PBEsol run on Sr8InN4 (R-3m) finished: cell volume (hexagonal axes, Z = 3) = 1181 Å³
r2SCAN+D4 run on Nb2O4(TeO3) (P212121) finished: unit cell volume (Z = 4) = 538.0 Å³
PET-OMat-S (machine-learned potential) run on Hf5Fe4Pd (P4/mmm) finished: cell volume = 159.8 Å³, number of atoms in the cell = 10
PET-MAD-S 1.6 (machine-learned potential) run on CuZnAl4 (I422) finished: unit-cell volume = 179.6 Å³, number of formula units Z = 2